Computed values

crystal; method; remark; result
crystalline Pd3Hf/a-ZrO2, with 2 interfacial O atoms per nm²; r²SCAN; "a learned potential made the glass; this method failed its lab check"; effective gate work function φm,eff 4.104 eV
Cu3Co/a-SiO2; r²SCAN; a learned potential made the glass; "effective gate work function φm,eff 4.135 eV; Φm,vac (separated metal slab) 4.316 eV; unrelaxed work of separation 0.529 J m-2"
AuLa/a-ZrO2; r²SCAN; "a learned potential made the glass; this method failed a lab check: effective work function on HfO₂"; effective gate work function φm,eff 3.63 eV
AlIr/a-Al2O3; r²SCAN; "a learned potential made the glass; this method failed a lab check: effective work function on HfO₂"; effective gate work function φm,eff 4.17 eV
OsTa on amorphous Al2O3; r²SCAN; "a learned potential made the glass; this method failed a lab check: effective work function on HfO₂"; effective gate work function φm,eff 4.000 eV
Ru/a-SiO2; r²SCAN; a learned potential made the glass; "effective gate work function φm,eff 4.409 eV; Φm,vac (separated metal slab) 4.593 eV; unrelaxed work of separation 0.842 J m-2"
largely disordered Pb3Mo/a-HfO2, with 4.5 interfacial O atoms per nm²; r²SCAN; "a learned potential made the glass; this method failed its lab check"; effective gate work function φm,eff 4.536 eV
Ag3Al on amorphous HfO2; r²SCAN; "a learned potential made the glass; this method failed a lab check: effective work function on HfO₂"; effective gate work function φm,eff 3.85 eV